First-principles data

fluorine in an interstitial site at the Si(001)/SiO₂ interface, graded-interface model (1.69×10¹⁴ per cm²) was studied in HSE06 (remark: another sort of site lies lower; a nearly equal site gives another shift; energies inside the insulator are largely the cost of charging the slab; an idealized interface; this method failed its lab check), where its ΔE (main interface site → interstitial site in Si interior) equals 1.43 eV, its interfacial interstitial energy relative to the main interface site equals 0.00 eV and its energy of the dopant on an interfacial O site with respect to the main interface site equals -0.31 eV.